tetragonal Hf3Re2Au (P4/mmm, #123) by the bands' velocities (r²SCAN, with PBEsol's spin-orbit correction) => plasma energy in r2SCAN, with any correction for spin-orbit coupling 3.68 eV
HfNbC (Pmn21) by the bands' velocities (r²SCAN, with PBEsol's spin-orbit correction) => plasma energy in r2SCAN, with any correction for spin-orbit coupling 3.58 eV